Computed values

Formula	Space group	Functional	Remark	Result
CdSn₂Te₃	Fmmm	DFT (PBEsol)	-	volume of the conventional unit cell 711.4 Å³; number of atoms in the cell 24
ZrTiO4	P2/c	r2SCAN+rVV10	-	volume of the conventional unit cell (12 atoms) 153.4 Å³
orthorhombic LaTiO3	Pnma	DFT (PBEsol)	-	cell volume V 240.8 Å³; number of atoms in the cell 20
SnCdTl₂Te₄	I4̄2m	DFT (r2SCAN)	-	cell volume V 543.8 Å³; number of formula units Z 2
NiPtFe₂	Pmmm	PET-OMat-S (machine-learned potential)	-	unit-cell volume (4 atoms) 47.00 Å³
InAlO3	I4/mcm	SevenNet-0 (machine-learned potential)	-	unit cell volume (20 atoms) 209.2 Å³
AlInN₂	P3m1	DFT (PBEsol)	-	conventional cell volume 51.61 Å³; number of atoms in the cell 4
Ru₃O₄	Fd3̄m	DFT (r2SCAN)	-	unit-cell volume (56 atoms) 644.0 Å³; volume per atom 11.50 Å³
PdRu	R3̄m	DFT (r2SCAN)	-	conventional cell volume (hexagonal axes) 85.13 Å³; number of formula units Z 3
rock-salt strontium sulfide	Fm3̄m	MACE-MPA-0 (machine-learned potential)	-	conventional cell volume 222.7 Å³; number of formula units Z 4
CuNi	P6̄m2	MACE-MPA-0 (machine-learned potential)	-	unit cell volume (Z = 1) 22.74 Å³
In₂AsSb	Cm	PET-OMat-S (machine-learned potential)	-	unit cell volume (8 atoms) 211.1 Å³
Ni₃Ti	Fmmm	DFT (PBEsol)	doubtful: it relaxed to a cell whose proportions differ from the given one's by over 8%	volume of the conventional unit cell 181.2 Å³; number of atoms in the cell 16
TaFe₂S₃	P2₁/m	r2SCAN+rVV10	-	unit cell volume (Z = 2) 217.1 Å³; volume per atom 18.09 Å³
SnNi₃CoMn₃	Pmm2	DFT (PBE)	-	unit cell volume (8 atoms) 104.8 Å³
MgZnCaBa	F4̄3m	optB88-vdW	-	unit-cell volume 519.3 Å³; number of atoms in the cell 16
Y4S3O4	Amm2	r2SCAN+D3(BJ)	-	unit-cell volume (Z = 2) 367.1 Å³; volume per atom 16.69 Å³
SnPdAuIn	F4̄3m	DFT (PBE)	-	unit-cell volume 334.6 Å³; number of formula units Z 4
lead(II) oxide	P4/nmm	HSE06+D3	-	volume of the conventional unit cell 76.48 Å³; number of atoms in the cell 4
wurtzite AlN	P63mc	DFT (r2SCAN)	-	unit-cell volume 41.64 Å³; number of atoms in the cell 4
Sc6Ru4CuAu	I4/mmm	DFT (PBEsol)	-	volume of the conventional unit cell 396.3 Å³; number of atoms in the cell 24
MgZnSeS	P1	HISS	-	unit cell volume 177.2 Å³; number of formula units Z 2
RuMnY₂O₇	Imma	r2SCAN+U	-	conventional cell volume 507.3 Å³; number of formula units Z 4
CaSn₂AsBi	P3m1	PET-OMAD-S (machine-learned potential)	-	volume of the unit cell 148.7 Å³; number of atoms in the cell 5